Simulation summary

crystal  space group  functional  remark  result
D03 Cu3Al  -  r²SCAN  -  cell volume V (16 atoms) 193.5 Å³; volume per atom 12.10 Å³
Cd2ZnTe3  Cc  Stillinger-Weber (force field)  -  cell volume V (Z = 4) 768.2 Å³
WNb2S2Te4  P3m1  rev-vdW-DF2  -  cell volume V (9 atoms) 215.4 Å³
tetragonal As1 Cu2 La1 P1  I4mm, #107  SevenNet-0 (machine-learned potential)  doubtful: it relaxed to a cell whose proportions differ from the given one's by over 8%  cell volume V 177.0 Å³; number of atoms in the cell 10
monoclinic Ag4 Ge2 S4 Se1 Te1  Cm, #8  HSE06  -  cell volume V 593.2 Å³; number of atoms in the cell 24; volume per atom 24.72 Å³
Mg2HfAs  Pm  r²SCAN+rVV10  -  cell volume V 1700 Å³; number of formula units Z 20
AgHgInTe3  Cc  r²SCAN  -  cell volume V (24 atoms) 830.3 Å³
orthorhombic Eu2 In16 Pt7  Cmmm, #65  PBE+U  -  cell volume V (50 atoms) 1148 Å³
orthorhombic Ge1 P4 Rb4 Se12  Pca21, #29  HSE06  -  cell volume V (84 atoms) 2797 Å³
orthorhombic Fe1 Si1 V1  Pnma, #62  r²SCAN  -  cell volume V (12 atoms) 148.7 Å³
ZnCr2O4  Fd-3m  r²SCAN+D4  -  cell volume V (Z = 8) 571.8 Å³
tetragonal Hf1 Pd8  I4/mmm, #139  r²SCAN+rVV10  -  cell volume V (Z = 2) 272.1 Å³
cubic AlN  F-43m, #216  SevenNet-0+D3(BJ) (machine-learned potential)  -  cell volume V (Z = 4) 83.48 Å³
hcp Mg  -  PBEsol  -  cell volume V 44.99 Å³; number of atoms in the cell 2
Zr6NiTe2  P-62m  rSCAN  -  cell volume V 190.7 Å³; number of formula units Z 1
NbMoSi  P-62m  PBE  -  cell volume V 139.7 Å³; number of formula units Z 3